First-principles data

amorphous Si73Al15Na12 oxide
functional: r2SCAN+rVV10
remark: a learned potential made the glass; the cells have voids
electronic dielectric constant εel: 2.15
static dielectric constant ε0: 4.87

a-Si24.6B5.3La5.3O64.9
functional: r2SCAN+rVV10
remark: a learned potential made the glass
electronic dielectric constant εel: 2.49
static dielectric constant ε0: 6.07